DFT results

Q: What does DFT-HSE06 give for RbTe<sub>3</sub> (C2/m, #12)?
A: The calculated direct gap E<sub>g</sub>^dir is 0.57 eV, the calculated electronic band gap E<sub>g</sub> with SOC included is 0.21 eV and the calculated minimum vertical band gap in the presence of SOC is 0.51 eV.

Q: What does DFT-HSE06 give for Bi<sub>3</sub>InTe<sub>6</sub> (R3m, #160)?
A: The calculated direct gap E<sub>g</sub>^dir is 0.95 eV.